Within DFT-r2SCAN, wurtzite GaAs in P63mc is found to have a non-polar reference's energy above the crystal of 388 meV/atom.